DFT results

hexagonal BaPt3Ag2 [#191] | DFT-PBEsol | unit-cell volume (6 atoms) 117.7 Å³ | volume per atom 19.62 Å³